First-principles data

We ran HSE06 on interstitial O (O_i) in ordered Ba0.75Sr0.25O in Cmmm (remark: further charges may be stable) and found that its ε(0/2-) − E_v is 2.13 eV and its E_c − ε(0/2-) is 1.26 eV.